Calculated properties

Calculations on TbBi$_2$O$_4$Cl (space group P4/mmm, no. 123) (at T = 600 K) with DFT-r2SCAN yield a frequency below which heat is carried (50%) of 59 cm-1 and a frequency below which heat is carried (90%) of 325 cm-1.
Calculations on ZrNH (space group Pnma, no. 62) with DFT-r2SCAN yield a formation energy of -1.33 eV/atom.
Calculations on K2YbCdAs2 (space group P-4m2) with DFT-HSE06 yield a theoretical band gap of 1.06 eV.
Calculations on a Zn vacancy in zinc oxysulphate (space group P2$_1$/m, no. 11) (atomic position 2e: 0.37, 0.25, 0.26) with r²SCAN with HSE06 band edges (remark: further charges may be stable) yield a transition level above valence band (-1/-2) of 2.34 eV and a transition level below conduction band (-1/-2) of 3.28 eV.
With r²SCAN+rVV10, we obtain for GdBi$_3$O$_4$Br$_4$ (space group P4mm, no. 99) a nearest neighbours (Gd–O) of 2.28 Å, a nearest neighbours (Bi–O) of 2.31 Å, a nearest neighbours (Bi–Br) of 3.16 Å and a nearest neighbours (Gd–Br) of 3.16 Å.
With DFT-r2SCAN, we obtain for palmierite-type barium orthovanadate (under biaxial strain of -1% in the (0001) plane) a lowest optical phonon at the zone centre (negative if imaginary) of 46.19 cm⁻¹, a mean electronic relative permittivity of 3.706, a long-wavelength refractive index (mean over directions) of 1.925 and a birefringence (extraordinary less ordinary index) of 0.010.
With DFT-r2SCAN, we obtain for Pt3Cu2Au (space group P-3m1) a unscreened plasma energy of free electrons of 6.93 eV, a least unscreened plasma energy over polarisations of 5.31 eV, a plasmonic quality −ε1/ε2 at 633 nm of 0.70, a sunlight absorbed by an opaque piece of 28 %, a daylight through a 10 nm film of 25 % and a width of hyperbolic range of 0.00 eV.
Calculations on BaSrCaSeO6 (space group F-43m) with DFT-r2SCAN (remark: without LO-TO splitting) yield a highest zone-center phonon frequency of 745 cm-1.